| Formula | Space group | System | Method | Density of states within about 0.4 eV of the Fermi energy [states/eV per atom] |
|---|---|---|---|---|
| LaYRu₄ | F-43m | Ru_{Y}⁰ center, 24-atom cell | optPBE-vdW | 1.454 |